Task: estimate the PET-MAD-S 1.6 (machine-learned potential) result for trigonal potassium dichloroargentate (KAgCl2) (P-3m1).
Answer: unit-cell volume (4 atoms) 103.0 Å³

Q: What does PET-OMat-S (machine-learned potential) give for tetragonal Ba2NiP2 (I4/mmm)?
A: The unit cell volume is 317.0 Å³ and the number of atoms in the cell is 10.

Q: What does PBEsol give for Ag3CuAl4 (Pmmm)?
A: The unit cell volume is 124.0 Å³ and the number of atoms in the cell is 8.

Q: What does r²SCAN+rVV10 give for orthorhombic Cu2ZnSnSe2S2 (Fmm2)?
A: The unit cell volume is 675.2 Å³ and the number of atoms in the cell is 32.

Task: estimate the HSEsol result for tetragonal ordered YIn0.5Ga0.5Al2 (P4/mmm).
Answer: unit cell volume (8 atoms) 156.3 Å³

Q: What does PBE+U give for monoclinic Mg2NiFeO4 (Cc)?
A: The cell volume V (Z = 4) is 315.2 Å³.

Task: estimate the PBEsol result for HfSnO4 (C2/c).
Answer: unit-cell volume 270.7 Å³, number of formula units Z 4 and volume per atom 11.28 Å³

Task: estimate the HSE06 result for gamma-tellurium dioxide.
Answer: unit cell volume 197.5 Å³ and number of formula units Z 4

Task: estimate the HSE06 result for monoclinic BaAs2O6 (C2/c).
Answer: unit cell volume 515.0 Å³ and number of formula units Z 4

Task: estimate the r2SCAN result for ThAu2Si2 (I4/mmm).
Answer: unit cell volume 191.5 Å³, number of formula units Z 2 and volume per atom 19.15 Å³

Task: estimate the PET-OMAD-S (machine-learned potential) result for tetragonal Al4AsSb3 (I-42m).
Answer: unit cell volume 438.9 Å³ and number of formula units Z 2

Q: What does PBEsol give for cubic rubidium cadmium fluoride (Pm-3m)?
A: The cell volume V (Z = 1) is 86.46 Å³ and the volume per atom is 17.29 Å³.

Task: estimate the r2SCAN result for hexagonal In2PbC (P6_3/mmc).
Answer: conventional cell volume 167.7 Å³ and number of atoms in the cell 8

Task: estimate the r2SCAN result for cubic Ho3Ni6Si2 (Im-3m).
Answer: unit cell volume (44 atoms) 652.5 Å³ and volume per atom 14.83 Å³

Task: estimate the r2SCAN result for Pd2Si (Fm-3m).
Answer: conventional cell volume (Z = 4) 183.8 Å³ and volume per atom 15.32 Å³

Task: estimate the r2SCAN result for SrGeP2 (C2/c).
Answer: cell volume V (64 atoms) 1555 Å³

Task: estimate the r²SCAN+rVV10 result for orthorhombic Sr2CdAs2 (Cmc2_1).
Answer: conventional cell volume (Z = 4) 620.4 Å³

Task: estimate the PBEsol result for MgZn3Se3Te (P3m1).
Answer: volume of the unit cell 197.4 Å³ and number of atoms in the cell 8

Task: estimate the EAM (force field) result for tetragonal NiAu2 (I4/mmm).
Answer: conventional cell volume (Z = 2) 90.30 Å³ and volume per atom 15.05 Å³

Q: What does PBE+D3(BJ) give for trigonal ordered In0.5Ga0.5Se (P3m1)?
A: The unit-cell volume (8 atoms) is 213.5 Å³.

Task: estimate the PBEsol result for Heusler TaCo2Ga.
Answer: unit cell volume (16 atoms) 203.2 Å³

Task: estimate the r2SCAN result for trigonal Ti10Ga6C (P-31m).
Answer: cell volume V (17 atoms) 264.4 Å³ and volume per atom 15.55 Å³

Task: estimate the r2SCAN result for rhombohedral Ni6Pt12Cu (R-3).
Answer: unit-cell volume (hexagonal axes) 790.0 Å³ and number of formula units Z 3

Q: What does r2SCAN give for hexagonal Ni2TiSi (P6_3/mmc)?
A: The unit cell volume is 98.80 Å³ and the number of formula units Z is 2.

Q: What does r2SCAN give for hexagonal LaPtSi (P6_3/mmc)?
A: The unit-cell volume is 134.5 Å³, the number of atoms in the cell is 6 and the volume per atom is 22.42 Å³.

Task: estimate the r2SCAN result for NbW4RuC6 (P-6m2).
Answer: unit cell volume (Z = 1) 125.9 Å³

Task: estimate the r2SCAN result for tetragonal RbPdF4 (P4/mmm).
Answer: volume of the conventional unit cell 104.1 Å³ and number of formula units Z 1

Task: estimate the LDA result for orthorhombic hafnium germanate (HfGeO4) (Pnc2) (remark: doubtful: it relaxed to a cell whose proportions differ from the given one's by over 8%).
Answer: unit cell volume 118.9 Å³ and number of formula units Z 2

Q: What does r²SCAN+rVV10 give for triclinic CuAg2P (P1)?
A: The volume of the unit cell is 1278 Å³ and the number of formula units Z is 20.

Q: What does r2SCAN give for orthorhombic Pd3GaSn2 (Cmcm)?
A: The cell volume is 451.0 Å³ and the number of atoms in the cell is 24.

Q: What does PBEsol give for Nb6Cu4Ga3 (P212121)?
A: The cell volume V (52 atoms) is 764.9 Å³.

Task: estimate the rev-vdW-DF2 result for rhombohedral ordered TlGaS1.5Se0.5 (R3m).
Answer: volume of the unit cell (hexagonal axes, 24 atoms) 617.1 Å³